Task: estimate the r2SCAN result for tungsten aluminum silicide (W20AlSi9) [I422].
Answer: conventional cell volume (Z = 2) 869.4 Å³

Task: estimate the r2SCAN result for barium nickel oxide (Ba3Ni2O6) [I4/mmm].
Answer: cell volume 328.5 Å³ and number of formula units Z 2

Q: What does LDA give for yttrium scandium vanadium oxide (YScV2O8) [I-4]?
A: The unit-cell volume (24 atoms) is 254.6 Å³.

Task: estimate the HSE06 result for intermetallic V6RhPd [Pm-3].
Answer: unit cell volume 106.3 Å³, number of formula units Z 1 and volume per atom 13.29 Å³

Task: estimate the r2SCAN result for mercury tin chloride (Hg2SnCl6) [P-1].
Answer: unit cell volume (9 atoms) 241.1 Å³

Task: estimate the SevenNet-0 (machine-learned potential) result for cubic perovskite CsSnI3.
Answer: volume of the conventional unit cell 247.5 Å³ and number of atoms in the cell 5

Q: What does r²SCAN+SOC give for beta-Nb2C [P-31m]?
A: The cell volume is 126.4 Å³ and the number of formula units Z is 3.

Q: What does HSE12s give for intermetallic CdNi2 [Pnma] (remark: doubtful: the cell isn't fully relaxed)?
A: The volume of the conventional unit cell (12 atoms) is 184.1 Å³ and the volume per atom is 15.35 Å³.

Task: estimate the PET-OMat-S (machine-learned potential) result for hafnium vanadium nitride (Hf2VN3) [P2/m].
Answer: volume of the unit cell 131.4 Å³ and number of formula units Z 2

Task: estimate the PBEsol result for Mg4Au3In [R-3m].
Answer: unit cell volume (hexagonal axes) 439.0 Å³ and number of atoms in the cell 24

Q: What does r2SCAN give for titanium germanide (TiGe2) [Cmcm]?
A: The unit cell volume (12 atoms) is 192.8 Å³ and the volume per atom is 16.07 Å³.

Task: estimate the HSE06 result for Cd3TeS2 [Fdd2].
Answer: unit cell volume (96 atoms) 2728 Å³

Q: What does r2SCAN give for Ti4BN3 [Cmcm]?
A: The unit cell volume is 312.0 Å³ and the number of formula units Z is 4.

Q: What does HSE06 give for Sr2CdSeO6 [Fm-3m]?
A: The volume of the conventional unit cell (Z = 4) is 510.5 Å³ and the volume per atom is 12.76 Å³.

Q: What does r2SCAN give for rhodium boride (RhB) [P63/mmc]?
A: The cell volume is 40.48 Å³ and the number of formula units Z is 2.

Task: estimate the r2SCAN result for cobalt aluminum oxide (CoAl3O6) [P2].
Answer: unit cell volume (20 atoms) 170.0 Å³ and volume per atom 8.500 Å³

Q: What does mBEEF give for calcium tin selenide (CaSn2Se3) [I4/mmm]?
A: The volume of the conventional unit cell is 327.2 Å³, the number of atoms in the cell is 12 and the volume per atom is 27.27 Å³.

Task: estimate the SevenNet-l3i5 (machine-learned potential) result for RbNdTe2 [R-3m].
Answer: volume of the conventional unit cell (hexagonal axes, 12 atoms) 484.2 Å³

Q: What does r2SCAN give for intermetallic Hf2PdAg2 [I4/mmm]?
A: The volume of the conventional unit cell is 183.4 Å³ and the number of formula units Z is 2.

Task: estimate the r2SCAN result for rubidium sodium platinum hydride (RbNaPtH6) [P312].
Answer: volume of the conventional unit cell 140.2 Å³ and number of formula units Z 1

Task: estimate the MACE-MPA-0 (machine-learned potential) result for Be3LaYAs4 [P-6m2].
Answer: volume of the unit cell (Z = 1) 210.4 Å³ and volume per atom 23.38 Å³

Q: What does r²SCAN+D3(BJ) give for YHSeS [Pm]?
A: The unit-cell volume is 182.2 Å³ and the number of atoms in the cell is 8.

Task: estimate the r²SCAN+U result for Ca2MnTiO6 [I4/m].
Answer: unit-cell volume (20 atoms) 214.8 Å³

Q: What does PBEsol give for SiGe3O8 [P-4]?
A: The cell volume V is 188.6 Å³ and the number of formula units Z is 1.

Task: estimate the rigid-ion Morse (force field) result for zirconium oxide (ZrO2) [Pbca].
Answer: unit cell volume 320.0 Å³ and number of atoms in the cell 24

Task: estimate the HSE06 result for lanthanum gallium telluride (La2GaTe) [R-3m].
Answer: unit-cell volume (hexagonal axes, Z = 3) 391.5 Å³

Q: What does GAM give for Sc2S3 [C2/m]?
A: The unit-cell volume (Z = 4) is 437.4 Å³.

Q: What does SCAN give for intermetallic AgAl [P-6m2]?
A: The unit-cell volume (Z = 1) is 32.38 Å³.

Task: estimate the r2SCAN result for intermetallic Cd3Sn [Pm-3m].
Answer: unit cell volume (Z = 1) 93.72 Å³ and volume per atom 23.43 Å³

Q: What does revPBE give for hexagonal MgB2?
A: The conventional cell volume (3 atoms) is 29.30 Å³.

Task: estimate the r²SCAN+D4 result for LaTeBr [P4/nmm].
Answer: unit cell volume (Z = 2) 184.1 Å³

Q: What does PET-MAD-S 1.6 (machine-learned potential) give for LiCuHBr [R3m]?
A: The volume of the conventional unit cell (hexagonal axes) is 199.9 Å³ and the number of formula units Z is 3.